Computed values

compound & symmetry & method & result \\
\hline
HfSi2N4 & P21/m, #11 & MACE-MPA-0 (machine-learned potential) & volume of the conventional unit cell (Z = 2) 172.3 Å³ \\
BaZnF4 (barium zinc fluoride) & Cmc21, #36 & HSE06+D3 & volume of the conventional unit cell 353.5 Å³; number of atoms in the cell 24 \\
CaRu2SiGe & I4mm & vdW-DF-cx & volume of the conventional unit cell (10 atoms) 173.1 Å³ \\
CaGeTe2 & Pm & r²SCAN+rVV10 & volume of the conventional unit cell 122.3 Å³; number of atoms in the cell 4 \\
HfZrCo2As2 (hafnium zirconium cobalt arsenide) & P-4m2, #115 & BEEF-vdW & volume of the conventional unit cell 99.34 Å³; number of formula units Z 1; volume per atom 16.56 Å³ \\
ZnTiF6 (zinc titanium fluoride) & C2/m, #12 & mBEEF & volume of the conventional unit cell (Z = 2) 225.5 Å³ \\
Zr3TcOs2 & P-3m1 & r2SCAN & volume of the conventional unit cell 105.1 Å³; number of atoms in the cell 6; volume per atom 17.52 Å³ \\
Cs2KAuF6 (cesium potassium gold fluoride) & Fm-3m, #225 & HSE06 & volume of the conventional unit cell 820.4 Å³; number of formula units Z 4; volume per atom 20.51 Å³ \\
CuS & R-3m & r2SCAN & volume of the conventional unit cell (hexagonal axes, Z = 18) 610.6 Å³ \\
rock-salt LaSb & Fm-3m & PBEsol & volume of the conventional unit cell (8 atoms) 268.2 Å³ \\
ScInOBr2 & Pmmn, #59 & r²SCAN+rVV10 & volume of the conventional unit cell 249.9 Å³; number of formula units Z 2 \\
2H-TaS2 & P63/mmc, #194 & PBE+D3(BJ) & volume of the conventional unit cell (Z = 2) 110.5 Å³ \\
AlB2-type NbB2 & - & PBEsol & volume of the conventional unit cell (Z = 1) 27.29 Å³ \\
HfZrTiS6 & R3 & optB88-vdW & volume of the conventional unit cell (hexagonal axes, 27 atoms) 571.6 Å³; volume per atom 21.17 Å³ \\
wurtzite GaAs & P63mc, #186 & rSCAN & volume of the conventional unit cell 91.11 Å³; number of atoms in the cell 4 \\
TiSe2 & P21/m & HISS & volume of the conventional unit cell (6 atoms) 141.4 Å³ \\
KRhZnH6 & P312 & r2SCAN & volume of the conventional unit cell (9 atoms) 105.8 Å³ \\
PbZn3Ga2O8 (lead zinc gallium oxide) & C2/m, #12 & r2SCAN & volume of the conventional unit cell 315.6 Å³; number of formula units Z 2; volume per atom 11.27 Å³ \\
AgCuCdGeSe4 & I-4, #82 & AM05+U & volume of the conventional unit cell 389.3 Å³; number of atoms in the cell 16 \\
SnGe7C4 & C2, #5 & r2SCAN & volume of the conventional unit cell 378.5 Å³; number of formula units Z 2; volume per atom 15.77 Å³ \\
KLaBe4N4 (potassium lanthanum beryllium nitride) & P4/mcc, #124 & r2SCAN & volume of the conventional unit cell 237.8 Å³; number of formula units Z 2 \\
Tl2Cu6Se3S & Cm, #8 & PBEsol & volume of the conventional unit cell 442.2 Å³; number of formula units Z 2 \\
orthorhombic LaScO3 & Pnma, #62 & optB86b-vdW & volume of the conventional unit cell 265.2 Å³; number of formula units Z 4 \\
AuGaS2 & P3m1 & r2SCAN & volume of the conventional unit cell (4 atoms) 74.84 Å³ \\